First-principles data

r2SCAN+rVV10 predicts that amorphous Ge23Sb23Se54 (remark: a learned potential made the glass) has a S_vib(300 K) of 5.11 k_B per atom and a vibrational zero-point energy of 24.5 meV atom⁻¹. r2SCAN predicts that amorphous Co40Fe40Y20 (remark: a learned potential made the glass) has a S_vib(300 K) of 3.96 k_B per atom and a vibrational zero-point energy of 32.4 meV atom⁻¹. r2SCAN+rVV10 predicts that indium-arsenic-selenium glass (18 at.% In, 22 at.% As and 60 at.% Se) (remark: a learned potential made the glass) has a S_vib(300 K) of 5.05 k_B per atom and a vibrational zero-point energy of 24.7 meV atom⁻¹. r2SCAN+rVV10 predicts that amorphous C43B38Si19 at 2.527 g/cm³ (remark: a learned potential made the glass) has a S_vib(300 K) of 0.972 k_B per atom and a vibrational zero-point energy of 120 meV atom⁻¹.